Cr4InAgS8 (F-43m, #216) was studied in r²SCAN, where its opposite-spin valence band edge below the VBM equals 0.04 eV and its energy of the other spin channel's band edge above the conduction band minimum equals 0.59 eV.
CoW3P6O24 (R3, #146) was studied in r2SCAN+U, where its opposite-spin valence band edge below the VBM equals 0.92 eV and its energy of the other spin channel's band edge above the conduction band minimum equals 0.19 eV.
Within r2SCAN+rVV10, (O2)SnF5 (C2) is found to have an opposite-spin valence band edge below the VBM of 0.39 eV and an energy of the other spin channel's band edge above the conduction band minimum of 0.66 eV.
Within r2SCAN+U, NpBr3 (P63/m, #176) is found to have an opposite-spin valence band edge below the VBM of 0.79 eV and an energy of the other spin channel's band edge above the conduction band minimum of 0.73 eV.
Within r2SCAN+rVV10, C10H8Cl2CuN2 (P-1) is found to have an opposite-spin valence band edge below the VBM of 0.26 eV and an energy of the other spin channel's band edge above the conduction band minimum of 0.51 eV.
ReCsF6 (R-3, #148) was studied in r²SCAN, where its opposite-spin valence band edge below the VBM equals 3.49 eV and its energy of the other spin channel's band edge above the conduction band minimum equals 0.81 eV.
Within r2SCAN+U, Sr2CoReO6 (P21/c) is found to have an opposite-spin valence band edge below the VBM of 1.73 eV and an energy of the other spin channel's band edge above the conduction band minimum of 0.33 eV.
V4MnK2O12 (P21/c, #14) was studied in r2SCAN+U, where its opposite-spin valence band edge below the VBM equals 1.62 eV and its energy of the other spin channel's band edge above the conduction band minimum equals 0.13 eV.
Within r²SCAN, Y6NiSi2S14 (P3) is found to have an opposite-spin valence band edge below the VBM of 0.30 eV and an energy of the other spin channel's band edge above the conduction band minimum of 0.53 eV.
Within r2SCAN+U, V3P4O16 (P21/c, #14) is found to have an opposite-spin valence band edge below the VBM of 1.18 eV and an energy of the other spin channel's band edge above the conduction band minimum of 0.86 eV.
Within r2SCAN+U, GaInCuO4 (R3m, #160) is found to have an opposite-spin valence band edge below the VBM of 0.56 eV and an energy of the other spin channel's band edge above the conduction band minimum of 0.04 eV.
Within r2SCAN+U, V2ThO6 (C2/m, #12) is found to have an opposite-spin valence band edge below the VBM of 1.68 eV and an energy of the other spin channel's band edge above the conduction band minimum of 0.75 eV.
Within r2SCAN+U, CsMoS2O8 (P-3, #147) is found to have an opposite-spin valence band edge below the VBM of 1.43 eV and an energy of the other spin channel's band edge above the conduction band minimum of 0.14 eV.